DFT results

r2SCAN+rVV10 gives a NiAl(110) contact to single-layer MoS2 an unrelaxed W_sep of 0.750 J m-2, a monolayer–substrate separation of 2.371 angstrom, a work function Φ of the contact of 4.822 eV and a shift of the vacuum level caused by the 2D overlayer of 0.029 eV.
r2SCAN meta-GGA gives InPtY (space group P-62m) a percent a-axis strain at 1% volumetric strain of 0.28 and a percentage change in lattice constant c for a volume change of 1% of 0.44.
r2SCAN meta-GGA predicts that WSe3 (space group Pbcm) has a formation enthalpy of 0.02 eV atom⁻¹.
HSE06 hybrid DFT predicts that InPd2Zr2P (space group I-42d) (under biaxial strain of +2.25% in the (100) plane, other dimensions fixed) has a lowest photon energy hν with α ≥ 10 μm⁻¹ of 1.368 eV, a reflectance R at λ = 589 nm of 50.65 %, an index of refraction n for 589 nm light of 4.854, a k (589 nm) of 2.252, an index of refraction n for 193 nm light of 1.905 and a k (193 nm) of 2.476.